First-principles data

formula, space group, functional, result
orthorhombic RaSiO3, "P212121, No. 19", r²SCAN, conventional cell volume 341.2 Å³; number of formula units Z 4
monoclinic Sn2ZnSrO6, "C2/m, No. 12", HSE, conventional cell volume 301.4 Å³; number of formula units Z 2; volume per atom 15.07 Å³